We ran r²SCAN on MgRh$_{4}$Zn$_{2}$Al (P4/mmm, tetragonal) and found that its σ$_{abs}$/V for a small spherical nanoparticle in water at λ = 400–700 nm is 20 μm²/μm³ and its σ$_{abs}$/V for a small spherical nanoparticle in water at λ = 700–1350 nm is 7.3 μm²/μm³. When V$_{4}$SnC$_{2}$Sb (P-6m2, hexagonal) is calculated with r²SCAN, the electric field gradient V$_{zz}$ at Sn is -28.3 ×10²¹ V/m², the η$_{Q}$(Sn) is 0.00, the electric field gradient V$_{zz}$ at C is 0.19 ×10²¹ V/m², the η$_{Q}$(C) is 0.00, the electric field gradient V$_{zz}$ at Sb is -25.7 ×10²¹ V/m² and the η$_{Q}$(Sb) is 0.00. When Ce$_{2}$Si$_{2}$O$_{7}$ (P2$_{1}$/c, monoclinic) is calculated with r2SCAN+U, the 5d orbital population per Ce atom (occupied states) is 1.1, the barycentre of the filled part of the Ce 5d band referenced to the valence band edge E$_{v}$ is -5.28 eV, the 4f orbital population per Ce atom (occupied states) is 1.2, the barycentre of the filled part of the Ce 4f band referenced to the valence band edge E$_{v}$ is -0.43 eV, the 3p orbital population per Si atom (occupied states) is 0.9 and the barycentre of the filled part of the Si 3p band referenced to the valence band edge E$_{v}$ is -6.50 eV. We ran r²SCAN on the neutral point defect Pt$_{\mathrm{Cu}}$ in MoPt$_{9}$Cu$_{2}$ (P4/mmm, tetragonal) (48-site supercell) and found that its mean outward relaxation of the nearest neighbours around the defect is 0.028 Å and its maximum atomic displacement in the host lattice is 0.038 Å. When NiP$_{2}$Se$_{6}$ (C2, monoclinic) is calculated with HSE, the calculated band-gap energy is 0.70 eV. We ran r2SCAN+rVV10 on cubic C (100)/hexagonal CdS (10-10) and found that its shortest interatomic distance across the interface is 1.70 Å. We ran HSE06 + spin-orbit coupling on electrons in BaIn$_{2}$Se$_{2}$S$_{2}$ (Cccm, orthorhombic) and found that its Seebeck coefficient at 300 K and a carrier concentration of 1e+18 cm⁻³ is -338 μV K⁻¹, its Seebeck coefficient at 300 K and a carrier concentration of 1e+19 cm⁻³ is -158 μV K⁻¹ and its Seebeck coefficient at 300 K and a carrier concentration of 1e+20 cm⁻³ is -91 μV K⁻¹. We ran r²SCAN on CaLaSn4 (Cmcm) and found that its mean Bader atomic volume of calcium is 16.5 Å³, its mean Bader atomic volume of lanthanum is 24.5 Å³ and its mean Bader atomic volume of tin is 34.0 Å³.